DFT results

Formula  Space group  Method  Remark  Net moment per formula unit [μB]
Sn12GdSr2RbO16  P1, No. 1  DFT (r2SCAN)  the magnetic order is undecided  7.00
BaPtGe  P213  DFT (r2SCAN)  -  0.00
PtGe3  R-3m, No. 166  DFT (r2SCAN)  -  0.00
CrAuTe2  P-3m1, No. 164  r²SCAN+rVV10  another spin order may be lower  3.25
Pd2CoFe3  C2/m, No. 12  DFT (PBEsol)  another spin order may be lower  10.47
RbKTe2  P-62m  DFT (r2SCAN)  -  0.00
TaSc2C3  Immm, No. 71  DFT (r2SCAN)  -  0.00
NbMnCa2O6  P1, No. 1  DFT (r2SCAN)  -  4.0
AlCuCo  F-43m, No. 216  DFT (PBE)  another spin order may be lower  0.63
Pd8SiS  P-4, No. 81  DFT (r2SCAN)  -  0.00
BeAl2GeO6  Pmn21  DFT (r2SCAN)  -  0.00
Fe9Hf2Sc  R-3m, No. 166  DFT (r2SCAN)  -  17.52
lead bismuth oxybromide  P4mm, No. 99  DFT (r2SCAN)  -  0.00
orthorhombic scandium(III) molybdate  -  r²SCAN+U  -  0.00
FeCr3Zr2  C2/m, No. 12  DFT (r2SCAN)  -  0.2
Zr28Ti8In8Pb5SnC20Bi6Te  Cm  DFT (PBEsol)  -  0.00
Ga2Cu3Ba  Cmmm, No. 65  DFT (r2SCAN)  -  0.00
NiGdO2  C2/m, No. 12  r²SCAN+U  -  0.00
K2Rb5Cs2Br9  Amm2, No. 38  r²SCAN+rVV10  -  0.00
Pt2IrZr  P4/mmm, No. 123  DFT (PBEsol)  -  0.00
Y2MnRh3  R-3m  DFT (PBE)  -  3.05
Lu(OH)Se·H2O  Pmm2, No. 25  r²SCAN+rVV10  -  0.00
CuMg2P2O8  P-1, No. 2  DFT (r2SCAN)  -  1.00
Ga3Al5N8  I-43m  DFT (r2SCAN)  -  0.00
PbAgCl3  R3c, No. 161  r²SCAN+rVV10  -  0.00
Ti2MgO4  R3m, No. 160  DFT (r2SCAN)  -  0.00
Al8Ag9Ba2  R-3m, No. 166  DFT (r2SCAN)  -  0.00
Zr3Ac2O9  P2/c, No. 13  DFT (r2SCAN)  -  0.00
Ni2SrSb2  I4/mmm, No. 139  r²SCAN+rVV10  -  0.00
cadmium indium selenide  P-42m, No. 111  r²SCAN+rVV10  -  0.00
Sr2IrO4  I4/mmm  DFT (r2SCAN)  the magnetic order is undecided  0.97
Li2Ca5(CO3)6·2H2O  Pc  HSE06+D3  -  0.00